DFT results

According to DFT-r2SCAN, Ag₂MgPd₆ (P4₂/mnm, no. 136) has a Bader partial charge averaged over Mg sites of 1.62 e, a Bader partial charge averaged over Pd sites of -0.25 e and a Bader partial charge averaged over Ag sites of -0.05 e. According to r2SCAN+U+rVV10, Rb2CoBr4 (Pnma) has a Bader partial charge averaged over Rb sites of 0.86 e, a Bader partial charge averaged over Co sites of 1.06 e and a Bader partial charge averaged over Br sites of -0.70 e. At the DFT-r2SCAN level, CaGa₂Sn₂Sr (P6₃/mmc, no. 194) shows a Bader partial charge averaged over Sr sites of 1.33 e, a Bader partial charge averaged over Ca sites of 1.40 e, a Bader partial charge averaged over Ga sites of -0.46 e and a Bader partial charge averaged over Sn sites of -0.90 e. According to DFT-r2SCAN, CsCl-type HgHo has a Bader partial charge averaged over Ho sites of 1.56 e and a Bader partial charge averaged over Hg sites of -1.56 e.